Simulation summary

ScLa$_2$Sb$_2$ in P4/mbm, #127 by r2SCAN+rVV10 → states at Fermi level with spin-orbit coupling 0.85 per eV per atom
L12 Ir$_3$Ta in Pm$\bar{3}$m, #221, at 4 GPa by PET-MAD-S 1.6 (machine-learned potential) → lowest optical phonon at the zone centre (negative if imaginary) 139.9 cm⁻¹